Simulation summary

Crystal; Symmetry; Method; Remark; Result
Ba1 N2 Sr1 Zn1; I4mm; r2SCAN; without LO-TO splitting; highest phonon wavenumber at q = 0 (without LO–TO splitting) 668 cm⁻¹
NbAu2Zn3; P4/mmm; PBEsol; -; lowest optical phonon frequency at Γ (imaginary shown as negative) 48.72 cm⁻¹